Computed values

| compound | symmetry | system | theory | remark | result |
|---|---|---|---|---|---|
| Fe-Co-Ir compound Fe$_6$CoIr$_5$ | Immm | - | DFT-r2SCAN | - | cobalt site moment 2.10 Bohr magnetons |
| Mn$_2$GeSe$_4$ olivine | - | - | DFT-r2SCAN | - | upper limit of the phonon spectrum 303 cm⁻¹; frequency of the highest longitudinal optical (LO) mode at the Γ point 303 cm⁻¹; centroid of the phonon DOS 144 cm⁻¹; first-moment Debye temperature 277 K; width of the widest forbidden frequency range between phonon bands 35 cm⁻¹; energy of zero-point lattice vibrations 26.9 meV per atom |
| MgHg$_2$Se$_2$S | Cmc2$_1$ | - | r2SCAN+rVV10 | - | a-axis hole effective mass 0.52 m_e; hole effective mass along b 1.0 m_e; c-axis hole mass m$_h$,c 1.7 m_e |
| Ta5Cu4Ge4 | I4/m | - | DFT-r2SCAN | - | lightness (L*) 76; color coordinate a* 1; CIE b* 4; CIELAB chroma C* 4 |
| Nd3Si6N11 | P-421m | - | DFT-r2SCAN | - | formation energy per atom -1.4 eV atom⁻¹ |
| NiTi$_4$N$_3$ (nickel titanium nitride) | P6$_3$/mmc | - | DFT-r2SCAN | - | bulk modulus K 234 GPa |
| P-6m2 WC(10-10) on P6$_3$/mmc Ru(10-10) | - | - | r2SCAN+rVV10 | - | separation work 5.42 J/m^2; closest atomic contact across the interface 1.90 angstrom; work function difference (WC minus Ru) 0.848 eV |
| Ti$_5$Si$_3$/Si(111) stack, with interfacial In | - | - | r2SCAN with HSE06 band edges | this method failed its lab check | electron injection barrier 0.35 eV; hole injection barrier 0.77 eV |
| InAsSe$_3$ | Cmc2$_1$ | conduction electrons | HSE06 with spin–orbit coupling | - | absolute Seebeck coefficient S(T = 600 K) at doping level N = 1e+18 cm⁻³ -483 μV K⁻¹; absolute Seebeck coefficient S(T = 600 K) at doping level N = 1e+19 cm⁻³ -297 μV K⁻¹; absolute Seebeck coefficient S(T = 600 K) at doping level N = 1e+20 cm⁻³ -161 μV K⁻¹; absolute Seebeck coefficient S(T = 600 K) at doping level N = 1e+21 cm⁻³ -77 μV K⁻¹ |
| Ba$_3$Y$_2$O$_6$ (barium yttrium oxide) | I4/mmm | (0 0 1) facet, O-terminated, with Ba beneath | DFT-r2SCAN | - | theoretical E$_{gap}$ at the surface 3.00 eV |
| Ni-Cu-Sn compound Ni$_2$CuSn$_4$ | R-3m | - | DFT-r2SCAN | - | single-crystal elastic constant C11 159 GPa; single-crystal elastic constant C12 74.9 GPa; single-crystal elastic constant C13 66.8 GPa; single-crystal elastic constant C33 171 GPa; single-crystal elastic constant C44 54.6 GPa; single-crystal elastic constant C14 -5.4 GPa |
| cubic Na$_3$SbSe$_4$ | - | - | r2SCAN+rVV10 | - | splitting of the top two valence bands 0.00 eV |